First-principles data

[LDA] rhombohedral tellurium (Te) (space group R-3) (remark: doubtful: it relaxed to a cell whose proportions differ from the given one's by over 8%): volume of the conventional unit cell (hexagonal axes) = 567.7 Å³, number of atoms in the cell = 18
[r²SCAN] orthorhombic Ba2HgSbBi (space group Cmc2_1): unit-cell volume = 782.9 Å³, number of atoms in the cell = 20, volume per atom = 39.14 Å³